## orthorhombic Ca2GeAs2 (Cmc21, #36)
r²SCAN results
unit-cell volume: 486.8 Å³
number of atoms in the cell: 20

## rhombohedral LaFCl2 (R3m, #160)
vdW-DF-cx results
unit-cell volume (hexagonal axes, 12 atoms): 285.0 Å³

## spinel ZnAl2S4
r²SCAN+rVV10 results
unit-cell volume: 996.2 Å³
number of formula units Z: 8

## Y2Zr2N3 (C2/m)
r²SCAN results
unit-cell volume (Z = 2): 216.7 Å³

## rhombohedral Mn2CrTaO6 (R3, #146)
r²SCAN+U results
unit-cell volume (hexagonal axes, 30 atoms): 328.2 Å³

## orthorhombic AgAl3 (Cmmm, #65)
EAM (force field) results
unit-cell volume (8 atoms): 133.2 Å³
volume per atom: 16.66 Å³

## chalcopyrite BeSiAs2
HSE06+D3 results
unit-cell volume (Z = 4): 289.9 Å³
volume per atom: 18.12 Å³

## L12 Fe3Ni
WC results
unit-cell volume: 42.80 Å³
number of atoms in the cell: 4